HSE06+D3 predicts that CsBaSb [P4/nmm, #129] has a volume of the conventional unit cell of 293.1 Å³ and a number of atoms in the cell of 6.
r²SCAN+rVV10 gives SrMg₅As₄ [P3̄m1, #164] a volume of the conventional unit cell (Z = 1) of 228.6 Å³ and a volume per atom of 22.86 Å³.
GGA-PBEsol predicts that Ba₄CuAgIn₂O₈ [I4/mmm, #139] has a volume of the conventional unit cell of 593.5 Å³, a number of atoms in the cell of 32 and a volume per atom of 18.55 Å³.
PBE+U predicts that Cu₂MnO₂F [P1̄, #2] has a volume of the conventional unit cell of 145.3 Å³, a number of formula units Z of 2 and a volume per atom of 12.11 Å³.
r²SCAN gives double perovskite LiBa₂ReO₆ a volume of the conventional unit cell (40 atoms) of 536.0 Å³.
GGA-PBEsol predicts that delta-Pd₂Al₃ [P3̄m1, #164] has a volume of the conventional unit cell (5 atoms) of 78.90 Å³.
r²SCAN gives PdAg₅Cd [Imm2, #44] a volume of the conventional unit cell of 241.1 Å³, a number of formula units Z of 2 and a volume per atom of 17.22 Å³.
r²SCAN+D4 predicts that RbSrCaO₆I [R3, #146] has a volume of the conventional unit cell (hexagonal axes, Z = 3) of 480.0 Å³.
r²SCAN predicts that Sc₃Mg₂ZrSi₄ [Amm2, #38] has a volume of the conventional unit cell of 369.6 Å³ and a number of formula units Z of 2.
PBE+D3 predicts that zinc-blende BN has a volume of the conventional unit cell of 46.88 Å³ and a number of formula units Z of 4.
GGA-PBEsol gives TaWMo₂P₄ [Amm2, #38] a volume of the conventional unit cell of 232.5 Å³ and a number of formula units Z of 2.
MS-B86bl predicts that LiKHgTe [F4̄3m, #216] has a volume of the conventional unit cell of 496.9 Å³ and a number of formula units Z of 4.
GFN1-xTB (tight binding) gives zinc-blende GaN [F-43m] a volume of the conventional unit cell (Z = 4) of 103.3 Å³.
r²SCAN+rVV10+SOC predicts that ordered InTeCl₀.₅Br₀.₅ [Cm, #8] has a volume of the conventional unit cell (12 atoms) of 409.3 Å³.
SevenNet-0 (machine-learned potential) predicts that Li₃In [Fm3̄m, #225] has a volume of the conventional unit cell (16 atoms) of 294.2 Å³.
GGA-PBE predicts that Mg₂SeS [P4/mmm, #123] has a volume of the conventional unit cell of 77.51 Å³ and a number of formula units Z of 1.